| formula | space group | case | functional | result |
|---|---|---|---|---|
| AuLa2Si | Amm2 | - | r²SCAN | density of electronic states g(E) within roughly 0.2 eV on either side of the Fermi level 0.752 states/eV per atom; mean Fermi speed 2.717 10⁵ m/s; intraband plasma frequency ωp (isotropic average) 2.722 eV; ⟨ρλ⟩ (orientational average) 21.83 10⁻¹⁶ Ω m² |
| SnZnMn | P4/nmm | lattice parameters set to MnZnGe values | LDA | density of electronic states g(E) within roughly 0.2 eV on either side of the Fermi level 0.628 states/eV per atom; degree of spin polarisation around EF -34.93 %; largest local magnetic moment (spin contribution) 2.096 μB |
| Ca2PtGaO6 | R-3 | - | HSE06 | density of electronic states g(E) within roughly 0.2 eV on either side of the Fermi level 0.277 states/eV per atom |
| Au2GaSn2 | Cmc21 | +2.4% uniaxial strain along [010] | HSE06 | density of electronic states g(E) within roughly 0.2 eV on either side of the Fermi level 0.217 states/eV per atom; strain energy 3.222 meV atom⁻¹; σ (uniaxial, tension positive) 1.790 GPa |